Simulation summary

PBEsol+DMFT gives MgRuPtAl [F-43m] a Sommerfeld parameter γ of 3.180 mJ/(mol K²).
PBEsol+DMFT predicts that Ca3LaFe4C4 [I4mm] has a Sommerfeld parameter γ of 25.68 mJ/(mol K²).
PBEsol+DMFT gives N2Sc3Sn2Ti [P3m1, #156] a Sommerfeld parameter γ of 8.048 mJ/(mol K²).
PBEsol+DMFT gives Al2Mn4TaTi [P4/mmm, #123] a Sommerfeld parameter γ of 76.488 mJ/(mol K²).
PBEsol+DMFT predicts that Ti2CoAl5 [P4/mmm] (at 3 GPa) has a Sommerfeld parameter γ of 19.728 mJ/(mol K²).
PBEsol+DMFT predicts that CoPt4Rh [Cmmm, #65] has a Sommerfeld parameter γ of 68.46 mJ/(mol K²).
PBEsol+DMFT gives Sc2ZrTiAg8 [I4/mmm] a Sommerfeld parameter γ of 41.35 mJ/(mol K²).
PBEsol+DMFT gives the (10-10) facet of Co5Ni [P-62m, #189] (7.4 Å thick layer) a Sommerfeld parameter γ of 221.88 mJ/(mol K²).